| compound | space group | system | functional | remark | result |
|---|---|---|---|---|---|
| LaNd3Al4O12 | No. 155 | - | r2SCAN | - | E_hull 2 meV/atom; ρ 6.77 g/cm^3 |
| YRhPtPd | No. 47 | - | PBEsol | - | formation energy from the elements -0.7 eV atom⁻¹ |
| Ti2Bi | No. 139 | (100) in-plane biaxial strain of +3%, no out-of-plane cell relaxation | r2SCAN | - | computed band gap 0.0 eV |
| Na2LiIrO4 | No. 10 | - | r2SCAN | - | constant-volume specific heat (Cv, 298 K) 0.504 kJ/(kg K) |
| Tb5Si3B | No. 193 | (0001) surface plane, top layer a half layer of Tb2B, then Tb3Si3 | r2SCAN | - | work function φ 2.6 eV |
| NbPdSi | No. 189 | (10-10) surface plane, 9.2 Å thick film | HSE12s | - | work function φ 4.2 eV |
| Zr3GeSi | No. 65 | - | r²SCAN+rVV10 | - | current spin polarisation (positive for majority spin) 0.00 %; RMS Fermi velocity vF,rms 3.31 10⁵ m/s; smallest principal plasma frequency 3.24 eV; ρλ product 14.5 10⁻¹⁶ Ω m²; ρ0λ along the optimal transport axis 12.1 10⁻¹⁶ Ω m²; worst-axis ρλ product 16.5 10⁻¹⁶ Ω m² |
| Sr3Sn4 | No. 63 | - | r2SCAN | - | DOS at EF with SOC 0.43 per eV per atom |
| Mo2CoPt | Pmm2 | - | r2SCAN | - | magnitude of the Co spin magnetic moment with spin-orbit coupling 1.50 Bohr magnetons |
| FePtCo2Mn4Pd4 | P1 | 2 + 2 superlattice | MACE-MPA-0 (machine-learned potential) | not the ground state | formation energy from the elements 0.0 eV atom⁻¹ |
| W (110)/MoTe2 monolayer | - | - | r²SCAN+rVV10 with HSE06 band edges | this method failed a lab check: a barrier's change between two contacts, against spectra | n-type Schottky barrier 0.666 eV; p-type Schottky barrier 0.71 eV |
| YBiO4 | No. 13 | - | r2SCAN | - | O rms displacement from equilibrium along a, ⟨u_a²⟩^(1/2), at 298 K 0.089 angstrom; u_rms(O) along b at 298 K 0.083 angstrom; r.m.s. amplitude of thermal vibration of O along the c-axis at T = 298 K 0.089 angstrom |
| Cu2ZnF8 | No. 124 | - | r²SCAN shifted to the HSE06 gap | - | ordinary index no at 589 nm (E ⊥ c) 1.76; index of refraction along c at a wavelength of 589 nm 1.95 |
| Sr3Mg4Sn4 | No. 71 | - | r2SCAN | metallic, and in good metals electrons carry most of the heat | B/G ratio 1.27; speed of longitudinal sound waves 4.39 km s⁻¹; vt 2.72 km s⁻¹; mean sound velocity vm 2.99 km s⁻¹; Debye characteristic temperature 292 K; minimum lattice thermal conductivity 0.59 W m-1 K-1 |
| Ca2Cu5Al12 | No. 166 | - | r2SCAN | - | formation energy from the elements -0.2 eV atom⁻¹ |
| LaTaSi3 | - | (11-20)-oriented slab, ca. 9 Å thick, in the ordered crystal's own setting, outermost Si sites occupied by Ge | rev-vdW-DF2 | - | work function φ 4.4 eV |